DFT results

r²SCAN run on CdTe2Tl2(100) surface (#14) (remark: on (100), nearest to Te and Tl) finished: r2SCAN E_act for surface dissociation of H2 (gas-phase initial state) = 1.444 eV, r2SCAN energy of H2 fragments coadsorbed on neighboring sites = 1.35 eV, TS energy for H2 bond scission calculated with the r2SCAN meta-GGA = 1.44 eV
r²SCAN run on Ba4Zn(001) surface (#139) (remark: on the first side of (001), nearest to Ba) finished: r2SCAN E_act for surface dissociation of H2 (gas-phase initial state) = 0.095 eV